First-principles data

Formula & Symmetry & Theory & Energy of formation [eV per atom] \\
\hline
Ba$_8$PtIn$_2$ & C2/m & DFT-r2SCAN & -0.4 \\